Simulation summary

Task: estimate the r²SCAN with HSE06 band edges result for antisite Te on the Ba sublattice in Ba2P2TeO9 [P-1] (Wyckoff position 2i (0.37, 0.81, 0.42), at the chemical potential limit that most favours the defect).
Answer: E_form at the VBM (q = +2) -3.55 eV, E_form at the VBM (q = +1) -1.00 eV, E_form at the VBM (q = 0) 1.62 eV, E_form at the VBM (q = -1) 5.21 eV and E_form at the VBM (q = -2) 9.46 eV

Task: estimate the r²SCAN with HSE06 band edges result for Cl at the O position in CaV2O6 [C2/m] (Wyckoff position 4i (0.09, 0, 0.73), at the chemical potential limit that most favours the defect).
Answer: E_form at the VBM (q = +1) -1.74 eV and E_form at the VBM (q = 0) 0.86 eV